Calculated properties

When amorphous zinc aluminum indium oxide (Al/(Zn+Al+In) = 0.11, In/(Zn+Al+In) = 0.09) is calculated with r²SCAN+rVV10 (remark: a learned potential made the glass), the material density is 5.446 g/cm^3, the Young's modulus is 98.148 GPa, the ⟨CN_cation⟩ is 4.284, the average bond distance is 1.979 Å and the energy of formation from the elements is -1.776 eV/atom.